| Compound | Symmetry | Theory | Result |
|---|---|---|---|
| Ge1 Si1 | P6_3mc, no. 186 | r2SCAN0 | unit-cell volume 251.4 Å³; number of formula units Z 6; volume per atom 20.95 Å³ |
| LuZn8Co15S32 | R3m | r2SCAN | unit-cell volume (hexagonal axes, 168 atoms) 2700 Å³ |